## ScGaMoO6 (P42nm)
DFT-r2SCAN results
energy above hull: 87 meV/atom
cohesive energy: 5.81 eV/atom
density: 5.14 g/cm³

## In<sub>2</sub>SiF<sub>6</sub> (P-3m1, #164)
DFT-r2SCAN results
energy above hull: 19 meV/atom
cohesive energy: 4.38 eV/atom
density: 4.43 g/cm³

## sodium cerium manganese sulfide (NaCeMnS<sub>3</sub>) (Pnma, #62)
DFT-r2SCAN results
energy above hull: 34 meV/atom
cohesive energy: 4.59 eV/atom
density: 3.81 g/cm³

## C<sub>24</sub>H<sub>34</sub>Cl<sub>2</sub>N<sub>4</sub>NiO<sub>4</sub>P<sub>2</sub>S<sub>4</sub> (P-1, #2)
r2SCAN+rVV10 results
energy above hull: 208 meV/atom
cohesive energy: 4.54 eV/atom
density: 1.57 g/cm³

## CeCs<sub>2</sub>Te<sub>3</sub>O<sub>12</sub> (R-3m, #166)
DFT-r2SCAN results
energy above hull: 0.0 meV/atom
cohesive energy: 4.31 eV/atom
density: 5.51 g/cm³
formation energy with spin-orbit coupling: -1.733 eV/atom

## potassium indium plutonium fluoride (K<sub>2</sub>InPuF<sub>8</sub>) (I-4m2, #119)
DFT-r2SCAN results
energy above hull: 68 meV/atom
cohesive energy: 4.52 eV/atom
density: 5.38 g/cm³
formation energy with spin-orbit coupling: -3.306 eV/atom

## K<sub>2</sub>GeTe<sub>4</sub> (P2<sub>1</sub>/c, #14)
r2SCAN+rVV10 results
energy above hull: 5 meV/atom
cohesive energy: 2.93 eV/atom
density: 4.28 g/cm³
formation energy with spin-orbit coupling: -0.652 eV/atom
experiment: K2GeTe4 (monoclinic): density = 4.19 g/cm³ (X-ray density from lattice parameters)

## europium thioaluminate (Cccm, #66)
DFT-r2SCAN results
energy above hull: 0.0 meV/atom
cohesive energy: 4.69 eV/atom
density: 3.43 g/cm³

## CsBe2SbBr8 (R-3)
r2SCAN+rVV10 results
energy above hull: 40 meV/atom
cohesive energy: 3.06 eV/atom
density: 4.25 g/cm³
formation energy with spin-orbit coupling: -1.121 eV/atom

## Pr<sub>3</sub>AsS<sub>5</sub>Cl<sub>2</sub> (Cc, #9)
DFT-r2SCAN results
remark: 4f levels left out
energy above hull: 0.0 meV/atom
density: 4.46 g/cm³

## BaTeSe<sub>2</sub> (P2/m, #10)
r2SCAN+rVV10 results
energy above hull: 95 meV/atom
cohesive energy: 3.68 eV/atom
density: 5.81 g/cm³
formation energy with spin-orbit coupling: -1.148 eV/atom

## PbSc2NpO8 (Cmmm)
DFT-r2SCAN results
energy above hull: 41 meV/atom
cohesive energy: 5.99 eV/atom
density: 7.02 g/cm³
formation energy with spin-orbit coupling: -2.831 eV/atom

## Co<sub>2</sub>MnP<sub>2</sub>O<sub>8</sub> (P2<sub>1</sub>/c, #14)
r2SCAN+U results
energy above hull: 0.0 meV/atom
density: 3.63 g/cm³

## Sr3Y2BiCu3FeO12 (Amm2)
r2SCAN+U results
energy above hull: 45 meV/atom
density: 6.32 g/cm³
formation energy with spin-orbit coupling: -2.305 eV/atom

## magnesium manganese sulfide (Mg<sub>5</sub>MnS<sub>6</sub>) (C2/m, #12)
DFT-r2SCAN results
energy above hull: 13 meV/atom
cohesive energy: 4.03 eV/atom
density: 2.90 g/cm³

## potassium vanadium telluride (K<sub>3</sub>VTe<sub>4</sub>) (I-43m, #217)
r2SCAN+rVV10 results
energy above hull: 51 meV/atom
cohesive energy: 3.08 eV/atom
density: 3.85 g/cm³
formation energy with spin-orbit coupling: -0.866 eV/atom

## francium iron fluoride (Fr<sub>2</sub>FeF<sub>6</sub>) (I4/mmm, #139)
r2SCAN+U results
energy above hull: 0.0 meV/atom
density: 5.31 g/cm³
formation energy with spin-orbit coupling: -2.636 eV/atom

## (NH4)2In2B2P4O16(OH)2 (P-1)
DFT-r2SCAN results
energy above hull: 0.0 meV/atom
cohesive energy: 4.81 eV/atom
density: 3.11 g/cm³

## calcium iron fluoride (CaFe<sub>2</sub>F<sub>10</sub>) (Pc, #7)
r2SCAN+U results
energy above hull: 8 meV/atom
density: 3.03 g/cm³

## cesium cadmium indium bromide (Cs<sub>3</sub>CdIn<sub>3</sub>Br<sub>8</sub>) (R-3m, #166)
r2SCAN+rVV10 results
energy above hull: 98 meV/atom
cohesive energy: 2.82 eV/atom
density: 3.96 g/cm³

## CrVO3 (P-1)
r2SCAN+U results
energy above hull: 7 meV/atom
density: 5.05 g/cm³

## C<sub>16</sub>H<sub>11</sub>Cl<sub>2</sub>NOS (P-1, #2)
r2SCAN+rVV10 results
energy above hull: 261 meV/atom
cohesive energy: 5.14 eV/atom
density: 1.60 g/cm³

## CuLi<sub>4</sub>At<sub>5</sub> (R3m, #160)
r2SCAN+rVV10 results
energy above hull: 31 meV/atom
density: 5.60 g/cm³
formation energy with spin-orbit coupling: -0.771 eV/atom

## AuRb<sub>4</sub>H<sub>2</sub>F (P2/m, #10)
r2SCAN+rVV10 results
energy above hull: 86 meV/atom
cohesive energy: 2.43 eV/atom
density: 4.07 g/cm³
formation energy with spin-orbit coupling: -0.831 eV/atom

## magnesium vanadium oxide (MgVO<sub>2</sub>) (R-3m, #166)
r2SCAN+U results
energy above hull: 0.0 meV/atom
density: 4.61 g/cm³

## CrCsHO$_4$ (P2$_1$/c)
DFT-r2SCAN results
energy above hull: 22 meV/atom
cohesive energy: 4.36 eV/atom
density: 3.43 g/cm³

## C5H5NO3S (P21/c)
r2SCAN+rVV10 results
energy above hull: 229 meV/atom
cohesive energy: 4.86 eV/atom
density: 1.87 g/cm³

## strontium disulfide (Immm, #71)
r2SCAN+rVV10 results
energy above hull: 76 meV/atom
cohesive energy: 4.28 eV/atom
density: 3.19 g/cm³

## K3HoBi2Se6 (C2/m)
r2SCAN+rVV10 results
remark: 4f levels left out
energy above hull: 0.0 meV/atom
density: 5.53 g/cm³
formation energy with spin-orbit coupling: -1.258 eV/atom

## C17H12Cl5N4Re (P-1)
r2SCAN+rVV10 results
energy above hull: 301 meV/atom
cohesive energy: 5.04 eV/atom
density: 2.17 g/cm³
formation energy with spin-orbit coupling: -0.095 eV/atom

## Ba<sub>6</sub>PoO<sub>8</sub> (Fm-3m, #225)
DFT-r2SCAN results
energy above hull: 7 meV/atom
cohesive energy: 4.96 eV/atom
density: 5.97 g/cm³
formation energy with spin-orbit coupling: -2.447 eV/atom

## calcium gallium oxide (CaGa<sub>4</sub>O<sub>7</sub>) (C2/c, #15)
DFT-r2SCAN results
energy above hull: 0.0 meV/atom
cohesive energy: 5.08 eV/atom
density: 4.41 g/cm³